Calculated properties

crystal, measured, theory, remark, result
P-43m Cu3NbS4(100) on Pm-3m SrTiO3(100), -, r2SCAN+rVV10 with HSE06 band edges, -, ΔE_v (Cu3NbS4 relative to SrTiO3) -0.13 eV; ΔE_c (Cu3NbS4 relative to SrTiO3) -0.89 eV
aluminum phosphide (110) deposited on Sr3Sn2O7(100), -, r2SCAN+rVV10 with HSE06 band edges, -, ΔE_v (AlP relative to Sr3Sn2O7) 2.32 eV; ΔE_c (AlP relative to Sr3Sn2O7) 0.45 eV
P21 HfZrO4(10-2) [ferroelectric hafnia (210)] on Cmcm NaAlF4(010), -, r2SCAN+rVV10 with HSE06 band edges, -, ΔE_v (HfZrO4 relative to NaAlF4) 2.98 eV; ΔE_c (HfZrO4 relative to NaAlF4) -0.591 eV
Fm-3m ZrO2(110) on F-43m BN(110), -, r2SCAN+rVV10 with HSE06 band edges, -, ΔE_v (ZrO2 relative to BN) -1.32 eV; ΔE_c (ZrO2 relative to BN) -2.12 eV
chromium nitride (100) deposited on orthorhombic calcium stannate (010), -, r2SCAN+rVV10 with HSE06 band edges, -, ΔE_v (CrN relative to CaSnO3) 2.75 eV; ΔE_c (CrN relative to CaSnO3) 0.16 eV
gallium germanium telluride (0001) deposited on hafnium trisulfide (001), -, r2SCAN+rVV10 with HSE06 band edges, -, ΔE_v (GaGeTe relative to HfS3) 1.82 eV; ΔE_c (GaGeTe relative to HfS3) 0.69 eV
magnesium silicide (111) deposited on scandium fluoride (110), -, r2SCAN+rVV10 with HSE06 band edges, -, ΔE_v (Mg2Si relative to ScF3) 6.51 eV; ΔE_c (Mg2Si relative to ScF3) -1.75 eV
gallium fluoride (10-14) deposited on strontium pyroniobate (010), -, r2SCAN+rVV10 with HSE06 band edges, -, ΔE_v (GaF3 relative to Sr2Nb2O7) -2.46 eV; ΔE_c (GaF3 relative to Sr2Nb2O7) 1.25 eV
tetragonal lead titanate (100) deposited on tetragonal barium titanate (100), -, r2SCAN+rVV10 with HSE06 band edges, -, ΔE_v (PbTiO3 relative to BaTiO3) 0.867 eV; ΔE_c (PbTiO3 relative to BaTiO3) 0.440 eV
R3m InSe(0001) on I4/mmm Pr2O2Te(101), -, r2SCAN+rVV10 with HSE06 band edges, 4f levels left out, ΔE_v (InSe relative to Pr2O2Te) -1.63 eV; ΔE_c (InSe relative to Pr2O2Te) -2.76 eV
HgCdTe2(100) [zincblende (110)] deposited on molybdenum trioxide (100), -, r2SCAN+rVV10 with HSE06 band edges, -, ΔE_v (HgCdTe2 relative to MoO3) 3.07 eV; ΔE_c (HgCdTe2 relative to MoO3) 0.302 eV
Ca3GeO(110) deposited on neodymium oxysulfide (0001), -, r2SCAN+rVV10 with HSE06 band edges, 4f levels left out, ΔE_v (Ca3GeO relative to Nd2O2S) 3.18 eV; ΔE_c (Ca3GeO relative to Nd2O2S) -0.11 eV
"silicon(110) deposited on germanium(110), fit 3", "the interface of Si with Ge: valence band offset 0.2 eV (Ge's edge is the higher, (111) face, probably less accurate; Ge vacuum-deposited on cleaved Si(111) 2x1, UPS)", HSE06, -, ΔE_v (Si relative to Ge) -0.90 eV
"indium phosphide (110) deposited on indium arsenide (110), fit 2", the interface of InP with InAs: conduction band offset 0.5 eV (InP's edge is the higher), HSE06, this method missed its lab check, ΔE_v (InP relative to InAs) -0.45 eV; ΔE_c (InP relative to InAs) 0.65 eV
rubidium oxide (111) deposited on hexagonal molybdenum disulfide (0001), -, r2SCAN+rVV10 with HSE06 band edges, -, ΔE_v (Rb2O relative to MoS2) 0.432 eV; ΔE_c (Rb2O relative to MoS2) 1.73 eV
Fm-3m MgSe(100) on Fm-3m Li2Te(111), -, r2SCAN+rVV10 with HSE06 band edges, -, ΔE_v (MgSe relative to Li2Te) -0.582 eV; ΔE_c (MgSe relative to Li2Te) -0.965 eV
copper gallium diselenide (101) deposited on rhombohedral molybdenum disulfide (0001), -, r2SCAN+rVV10 with HSE06 band edges, -, ΔE_v (CuGaSe2 relative to MoS2) 0.46 eV; ΔE_c (CuGaSe2 relative to MoS2) 0.42 eV
Ia-3 La2O3(110) on I-42d CuGaS2(101), -, r2SCAN+rVV10 with HSE06 band edges, -, ΔE_v (La2O3 relative to CuGaS2) -1.82 eV; ΔE_c (La2O3 relative to CuGaS2) 0.907 eV
cubic cadmium sulfide (110) deposited on beryllium telluride (110), -, r2SCAN+rVV10 with HSE06 band edges, -, ΔE_v (CdS relative to BeTe) -1.36 eV
I41/amd BaCu2O2(001) on P4/nmm AgLaOS(001), -, r2SCAN+rVV10 with HSE06 band edges, -, ΔE_v (BaCu2O2 relative to AgLaOS) 0.0305 eV; ΔE_c (BaCu2O2 relative to AgLaOS) 0.221 eV
P3m1 CuScS2(11-20) on Fm-3m MgO(100), -, r2SCAN+rVV10 with HSE06 band edges, -, ΔE_v (CuScS2 relative to MgO) 2.02 eV; ΔE_c (CuScS2 relative to MgO) -2.83 eV
platinum dioxide (100) deposited on zinc selenide (110), -, r2SCAN+rVV10 with HSE06 band edges, -, ΔE_v (PtO2 relative to ZnSe) -0.47 eV; ΔE_c (PtO2 relative to ZnSe) -0.70 eV
indium monoselenide (0001) (P-6m2) deposited on InGaO3(0001), -, r2SCAN+rVV10 with HSE06 band edges, -, ΔE_v (InSe relative to InGaO3) 2.11 eV; ΔE_c (InSe relative to InGaO3) -0.08 eV
silver aluminum selenide (101) deposited on gallium phosphide (100), -, r2SCAN+rVV10 with HSE06 band edges, -, ΔE_v (AgAlSe2 relative to GaP) -0.384 eV; ΔE_c (AgAlSe2 relative to GaP) -0.285 eV
cadmium cyanamide (01-12) deposited on GeAsSe(001), -, r2SCAN+rVV10 with HSE06 band edges, -, ΔE_v (CdCN2 relative to GeAsSe) 0.18 eV; ΔE_c (CdCN2 relative to GeAsSe) 1.50 eV
Ba2ZrS4(001) deposited on cubic zinc sulfide (110), -, r2SCAN+rVV10 with HSE06 band edges, -, ΔE_v (Ba2ZrS4 relative to ZnS) 0.138 eV; ΔE_c (Ba2ZrS4 relative to ZnS) -1.90 eV
Ama2 Sr2GeSe4(100) on R-3m Sb2Te3(0001), -, r2SCAN+rVV10 with HSE06 band edges, -, ΔE_v (Sr2GeSe4 relative to Sb2Te3) -0.685 eV; ΔE_c (Sr2GeSe4 relative to Sb2Te3) 1.74 eV
F-43m AlSb(110) on I-42d AgGaTe2(110), -, r2SCAN+rVV10 with dielectric-dependent hybrid r2SCAN band edges, not checked against measurements, ΔE_v (AlSb relative to AgGaTe2) 0.14 eV; ΔE_c (AlSb relative to AgGaTe2) 0.66 eV
"Ga2AsP(001) [zincblende (100)] deposited on zinc germanium phosphide (100), fit 4", -, r2SCAN+rVV10 with dielectric-dependent hybrid r2SCAN band edges, not checked against measurements, ΔE_v (Ga2AsP relative to ZnGeP2) 0.15 eV; ΔE_c (Ga2AsP relative to ZnGeP2) 0.12 eV
Bi2In4S9(101) deposited on tantalum(V) nitride (001), -, r2SCAN+rVV10 with HSE06 band edges, -, ΔE_v (Bi2In4S9 relative to Ta3N5) -0.507 eV
P-4m2 InGaSb2(100) [zincblende (110)] on R-3 CaPtF6(01-12), -, r2SCAN+rVV10 with HSE06 band edges, -, ΔE_v (InGaSb2 relative to CaPtF6) 3.99 eV; ΔE_c (InGaSb2 relative to CaPtF6) -0.55 eV
tetragonal barium titanate (110) deposited on phosphorus pentoxide (100), -, r2SCAN+rVV10 with HSE06 band edges, -, ΔE_v (BaTiO3 relative to P2O5) 1.89 eV; ΔE_c (BaTiO3 relative to P2O5) -2.43 eV